Crystal; Symmetry; Theory; Result
rhombohedral BiCaO3; R3; r2SCAN; stiffness coefficient c15 3.2 GPa
triclinic ordered Ba0.5Sr0.5Si2O2N2; P1; r2SCAN; "stiffness coefficient c44 76.4 GPa; stiffness coefficient c55 36.5 GPa; stiffness coefficient c66 44.1 GPa; stiffness coefficient c14 27.3 GPa; stiffness coefficient c15 9.3 GPa; stiffness coefficient c16 11.1 GPa"